Formula	Space group	Method	Result
Dy5S7	C2/m	r2SCAN meta-GGA	unit-cell volume 545.5 Å³; number of atoms in the cell 24
Co3Pt2Ni3	Pmmm	PET-OMat-S (machine-learned potential)	unit-cell volume 97.30 Å³; number of atoms in the cell 8; volume per atom 12.16 Å³
SrGa2P2	R-3m	optB88-vdW	unit-cell volume (hexagonal axes, 15 atoms) 342.0 Å³
HfOCl2	P2_1/m	r²SCAN+rVV10	unit-cell volume 162.4 Å³; number of formula units Z 2
Ba6Ti3Te2O18	Imm2	r2SCAN meta-GGA	unit-cell volume 838.1 Å³; number of atoms in the cell 58; volume per atom 14.45 Å³
ThCr2Si2-type SrCo2Si2	I4/mmm	r2SCAN meta-GGA	unit-cell volume (10 atoms) 165.2 Å³
Ti2Au3	I4/mmm	DFT (PBEsol)	unit-cell volume 165.4 Å³; number of atoms in the cell 10; volume per atom 16.54 Å³
NiGaAs	F-43m	r2SCAN meta-GGA	unit-cell volume 183.4 Å³; number of formula units Z 4; volume per atom 15.28 Å³
VRh2Ga	I4/mmm	r2SCAN meta-GGA	unit-cell volume 108.9 Å³; number of atoms in the cell 8
CsBrClF	Cm	r²SCAN+rVV10	unit-cell volume 243.0 Å³; number of atoms in the cell 8
LiNiAlBr6	P-1	r2SCAN meta-GGA	unit-cell volume (Z = 2) 531.4 Å³
Cs2SnBr6	Fm-3m	PET-MAD-S 1.6 (machine-learned potential)	unit-cell volume 1311 Å³; number of formula units Z 4
Ga2AlSb3	P3m1	DFT (PBE)	unit-cell volume (Z = 1) 180.5 Å³
chalcopyrite CuInS2	I-42d	HSE06 hybrid DFT	unit-cell volume (Z = 4) 344.6 Å³; volume per atom 21.54 Å³
Cu5CdVO6	Cc	PBE+U	unit-cell volume 614.1 Å³; number of formula units Z 4
CuBiO2	C2/m	PBEsol+U	unit-cell volume 268.7 Å³; number of atoms in the cell 16